Simulation summary

With MACE-MPA-0 (machine-learned potential), we obtain for BaLaAu4 (P6/mmm) a cell volume of 163.9 Å³ and a number of atoms in the cell of 6.
With r2SCAN, we obtain for PdTeSe (P213) a cell volume (12 atoms) of 270.9 Å³ and a volume per atom of 22.57 Å³.
Calculations on Y2BeGe2 (P4/mbm) with r2SCAN yield a cell volume (Z = 2) of 201.9 Å³.
With SevenNet-l3i5+D3(BJ) (machine-learned potential), we obtain for NaZnBO3 (C2/c) a cell volume (Z = 4) of 244.9 Å³.